{"formula": "Fe2Ga3N5", "sg": "No. 5", "xc": "DFT-r2SCAN", "largest atomic moment [μB]": 3.41, "magnetisation [T]": 0.00, "lead of parallel spins over the best other order [meV per magnetic atom]": -449}
{"formula": "Zr7Ni8Sb8", "sg": "No. 216", "case": "elements: metals", "xc": "DFT-r2SCAN", "remark": "another defect is cheaper", "energy of the cheapest swap of two unlike atoms [eV]": 1.27}